* Ag3PSe4 in Pmn21: HSE06 (remark: doubtful: this method may have relaxed the cell to another structure than the given one) calculated direct band gap 1.359 eV
* MgGa2SiAs4 in I-42m: AM05 calculated direct band gap 0.726 eV
* ordered Zn0.5Cd0.5Se2 in P21/c, under +4.5% shear between [001] and [010]: CAM-B3LYP calculated direct band gap 4.586 eV
* NaScSe2 in I-42d: PBEsol calculated direct band gap 2.718 eV
* TaNb2VO10 in Cm, external pressure of 8 GPa: r2SCAN calculated direct band gap 1.863 eV
* GeTeF6 in R-3, at 15 GPa: PBEsol calculated direct band gap 2.243 eV
* AgMg2AlS4 in I-42m: r2SCAN calculated direct band gap 3.166 eV
* SbInO3 in Pnma: LAK calculated direct band gap 2.565 eV
* CsKS in P4/nmm, (100) surface, 15.1 Å film: PBEsol calculated direct band gap 1.917 eV
* Al7PAs2Sb4 in R3m, external pressure of 4 GPa: r2SCAN+D4 calculated direct band gap 0.907 eV
* CsKP3 in Fmmm: HSE06 calculated direct band gap 1.383 eV
* MoN2 in P63/mmc: B3LYP calculated direct band gap 2.056 eV
* BeZn3S3Te in P3m1: GW (G0W0 from HSE06) calculated direct band gap 1.877 eV
* Zn2SnSiAs4 in I-42m: r2SCAN+SOC calculated direct band gap 0.314 eV
* orthorhombic SiS2, ε_biax = -4.5% in the (010) plane: r2SCAN+D3(BJ) calculated direct band gap 3.521 eV
* CdPtF6 in P-31c: DD-r2SCANH calculated direct band gap 6.818 eV